AsBIn$_{2}$P$_{2}$ [Cm]
functional: PET-MAD-S 1.6 (machine-learned potential)
volume of the unit cell (Z = 2): 250.9 Å³